DFT results

| Compound | Symmetry | System | experiment | Theory | Remark | Result |
|---|---|---|---|---|---|---|
| KPb2P5O15 | Pc | - | - | DFT (r2SCAN) | - | bulk modulus of elasticity 38.8 GPa |
| interface between Er3Si5 and Si(001), with interfacial La | - | - | - | DFT (r2SCAN) | - | specific interfacial energy 0.48 J/m^2 |
| rhombohedral Al4C3 | - | - | - | DFT (r2SCAN) | - | aa component of the lattice thermal conductivity tensor at 300 K (BTE with r2SCAN force constants) 28.52 W/m-K; lattice thermal conductivity along the b axis at 300 K (BTE, r2SCAN) 28.52 W/m-K; lattice contribution to the c-axis thermal conductivity at 300 K from Boltzmann transport theory at the r2SCAN level 28.22 W/m-K; mean free path above which phonons carry half of the heat at 300 K (Boltzmann transport, r²SCAN) 53.9 nm; isotropic average of the lattice thermal conductivity tensor at 300 K without isotopic disorder (phonon Boltzmann equation, r2SCAN meta-GGA) 28.47 W/m-K; Γ_4ph/Γ_total of heat-carrying phonons (r2SCAN, 300 K) 4.18 % |
| Hf4GeC2As | P-6m2 | - | - | DFT (r2SCAN) | - | interband ε_2 at 3 eV 11; interband ε_2 at 5 eV 9.1 |
| LiNbRhIn | F-43m | - | - | DFT (r2SCAN) | - | B/G 2.13; longitudinal sound velocity 5.38 km/s; transverse wave speed c_T 2.89 km/s; average sound speed v_avg 3.23 km/s; θ_Debye 383 K; minimum phonon thermal conductivity 0.99 W/m-K |
| Gd4Mo4O11 | Pbam | (110) slab, terminated by 2 Mo over Mo2O2, from the bulk band edges | - | r²SCAN+U | - | CBM depth below vacuum 3.12 eV |
| Pa-3 MgTe2(110) on Pm-3m CsPbCl3(110) | - | - | - | r²SCAN+rVV10 | - | interface separation energy 0.620 J/m^2; shortest film–substrate distance 2.39 Å; interface dipole -0.0351 eV |
| Y2Ag2Zn3 | C2/m | - | - | DFT (r2SCAN) | metallic, and in good metals electrons carry most of the heat | B/G 2.51; longitudinal sound velocity 4.17 km/s; transverse wave speed c_T 2.13 km/s; average sound speed v_avg 2.39 km/s; θ_Debye 263 K; minimum phonon thermal conductivity 0.64 W/m-K |
| Pd6Zn2B | Fm-3m | - | - | DFT (r2SCAN) | metallic, and in good metals electrons carry most of the heat | B/G 3.33; longitudinal sound velocity 4.80 km/s; transverse wave speed c_T 2.22 km/s; average sound speed v_avg 2.50 km/s; θ_Debye 309 K; minimum phonon thermal conductivity 0.88 W/m-K |
| LaPdPtGe2 | F222 | F222 order | - | DFT (r2SCAN) | - | average volume per atom 19.6 Å³ per atom |
| CaFe3O(PO4)3 | P21/m | - | - | r²SCAN+U | - | highest phonon frequency ω_max 1234 1/cm; frequency of the highest longitudinal optical (LO) mode at the Γ point 1234 1/cm; phonon band center 471 1/cm; Debye temperature θ_D from the average phonon frequency 904 K; width of the widest forbidden frequency range between phonon bands 256 1/cm; zero-point energy 87.7 meV atom⁻¹ |
| Ni(111) on ZrO2(−111) (baddeleyite structure) | - | - | Ni on ZrO2: Schottky barrier for electrons 3.2 eV (ALD film on (100) Si, internal photoemission) | r²SCAN+rVV10 with HSE06 band edges | - | n-type barrier height 1.68 eV |